DFT results

AgAs3O8 (space group C2/m) by r2SCAN meta-GGA => ⟨V_Bader⟩(Ag) 20.9 Å3, ⟨V_Bader⟩(As) 7.3 Å3, ⟨V_Bader⟩(O) 14.2 Å3
Sn2Be2AsP3 (space group C2, no. 5) by r2SCAN meta-GGA => ⟨V_Bader⟩(Be) 2.5 Å3, ⟨V_Bader⟩(Sn) 21.8 Å3, ⟨V_Bader⟩(As) 29.7 Å3, ⟨V_Bader⟩(P) 28.4 Å3
AlCu6Li (space group P-6m2, no. 187) by r2SCAN meta-GGA => ⟨V_Bader⟩(Li) 3.0 Å3, ⟨V_Bader⟩(Cu) 14.1 Å3, ⟨V_Bader⟩(Al) 7.0 Å3
CuSeS (space group P213) by r2SCAN meta-GGA => ⟨V_Bader⟩(Cu) 11.6 Å3, ⟨V_Bader⟩(Se) 21.5 Å3, ⟨V_Bader⟩(S) 19.8 Å3
W3TiK2O12 (space group R-3m, no. 166) by r2SCAN meta-GGA => ⟨V_Bader⟩(K) 23.8 Å3, ⟨V_Bader⟩(Ti) 6.7 Å3, ⟨V_Bader⟩(W) 8.6 Å3, ⟨V_Bader⟩(O) 15.2 Å3
UBi3K3S8 (space group R-3m, no. 166) by r²SCAN+rVV10 => ⟨V_Bader⟩(K) 21.6 Å3, ⟨V_Bader⟩(Bi) 22.1 Å3, ⟨V_Bader⟩(U) 19.7 Å3, ⟨V_Bader⟩(S) 33.0 Å3
Ac2AsH2I (space group P-3m1, no. 164) by r2SCAN meta-GGA => ⟨V_Bader⟩(Ac) 25.4 Å3, ⟨V_Bader⟩(As) 34.0 Å3, ⟨V_Bader⟩(H) 10.6 Å3, ⟨V_Bader⟩(I) 42.8 Å3
ZnKCsCl4 (space group P21/m, no. 11) by r²SCAN+rVV10 => ⟨V_Bader⟩(Cs) 37.9 Å3, ⟨V_Bader⟩(K) 21.1 Å3, ⟨V_Bader⟩(Zn) 12.0 Å3, ⟨V_Bader⟩(Cl) 33.5 Å3
Nb4AuTe8 (space group R-3m, no. 166) by r²SCAN+rVV10 => ⟨V_Bader⟩(Au) 24.5 Å3, ⟨V_Bader⟩(Nb) 15.6 Å3, ⟨V_Bader⟩(Te) 34.0 Å3
Na2Cu(C5O5)2·6H2O (space group P-1, no. 2) by r²SCAN+rVV10 => ⟨V_Bader⟩(Na) 8.2 Å3, ⟨V_Bader⟩(Cu) 10.1 Å3, ⟨V_Bader⟩(H) 1.8 Å3, ⟨V_Bader⟩(C) 7.1 Å3, ⟨V_Bader⟩(O) 17.2 Å3
NiCu6Y2Ba4O15 (space group Cm, no. 8) by r²SCAN+U => ⟨V_Bader⟩(Ba) 22.1 Å3, ⟨V_Bader⟩(Y) 11.9 Å3, ⟨V_Bader⟩(Cu) 11.1 Å3, ⟨V_Bader⟩(Ni) 9.0 Å3, ⟨V_Bader⟩(O) 12.5 Å3
AuCu4Pd (space group F-43m, no. 216) by r2SCAN meta-GGA => ⟨V_Bader⟩(Pd) 16.2 Å3, ⟨V_Bader⟩(Cu) 10.9 Å3, ⟨V_Bader⟩(Au) 18.4 Å3
CuPt3B (space group C2/m, no. 12) by r2SCAN meta-GGA => ⟨V_Bader⟩(Pt) 17.0 Å3, ⟨V_Bader⟩(Cu) 12.5 Å3, ⟨V_Bader⟩(B) 5.7 Å3
Cu4NiSc (space group F-43m, no. 216) by r2SCAN meta-GGA => ⟨V_Bader⟩(Sc) 10.4 Å3, ⟨V_Bader⟩(Ni) 15.1 Å3, ⟨V_Bader⟩(Cu) 13.0 Å3
Ir3Ni2Sr (space group P6/mmm, no. 191) by r2SCAN meta-GGA => ⟨V_Bader⟩(Sr) 15.9 Å3, ⟨V_Bader⟩(Ni) 11.7 Å3, ⟨V_Bader⟩(Ir) 19.3 Å3
V2Co9Ga (space group P4/mmm) by r2SCAN meta-GGA => ⟨V_Bader⟩(V) 9.1 Å3, ⟨V_Bader⟩(Co) 11.4 Å3, ⟨V_Bader⟩(Ga) 11.3 Å3
NiSiF6·6H2O (space group R-3, no. 148) by r²SCAN+U+rVV10 => ⟨V_Bader⟩(Ni) 8.8 Å3, ⟨V_Bader⟩(H) 1.9 Å3, ⟨V_Bader⟩(Si) 2.3 Å3, ⟨V_Bader⟩(O) 16.8 Å3, ⟨V_Bader⟩(F) 14.3 Å3
UCsSe3 (space group Pm-3m, no. 221) by r²SCAN+rVV10 => ⟨V_Bader⟩(Cs) 36.6 Å3, ⟨V_Bader⟩(U) 19.6 Å3, ⟨V_Bader⟩(Se) 35.3 Å3
CrIn3F6 (space group Fm-3m, no. 225) by r²SCAN+U => ⟨V_Bader⟩(In) 26.9 Å3, ⟨V_Bader⟩(Cr) 7.4 Å3, ⟨V_Bader⟩(F) 14.6 Å3
RuLa2N3 (space group Immm, no. 71) by r2SCAN meta-GGA => ⟨V_Bader⟩(La) 18.7 Å3, ⟨V_Bader⟩(Ru) 15.8 Å3, ⟨V_Bader⟩(N) 13.3 Å3
La6As5F (space group C2/m, no. 12) by r²SCAN+rVV10 => ⟨V_Bader⟩(La) 23.8 Å3, ⟨V_Bader⟩(As) 34.7 Å3, ⟨V_Bader⟩(F) 18.2 Å3
Ce3Cd2As6 (space group P-1) by r2SCAN meta-GGA => ⟨V_Bader⟩(Ce) 21.0 Å3, ⟨V_Bader⟩(Cd) 21.3 Å3, ⟨V_Bader⟩(As) 26.8 Å3
Sn2Ca6Ge (space group P-62m, no. 189) by r2SCAN meta-GGA => ⟨V_Bader⟩(Ca) 17.1 Å3, ⟨V_Bader⟩(Sn) 60.2 Å3, ⟨V_Bader⟩(Ge) 54.3 Å3
AgBa4N (space group P21/c, no. 14) by r2SCAN meta-GGA => ⟨V_Bader⟩(Ba) 46.8 Å3, ⟨V_Bader⟩(Ag) 46.9 Å3, ⟨V_Bader⟩(N) 23.7 Å3